Simulation summary

Zr6MnRu3Al2O2 (space group P4mm) was studied in DFT-r2SCAN, where its enthalpy of formation equals -1.15 eV per atom.
Ga4S2Se3Te (space group Pm, #6) was studied in DFT (LDA) (remark: doubtful: it includes the strain energy of another functional's geometry), where its enthalpy of formation equals -0.49 eV per atom.